First-principles data

At the DFT (r2SCAN) level, monoclinic Cd5Li2O5 (C2/m, No. 12) shows a shortest Li–O distance of 2.03 Å and a shortest Cd–O distance of 2.24 Å. At the DFT (r2SCAN) level, cubic SnTiBa2O6 (Fm-3m, No. 225) shows a shortest Ti–O distance of 1.98 Å, a shortest Sn–O distance of 2.08 Å and a shortest Ba–O distance of 2.87 Å.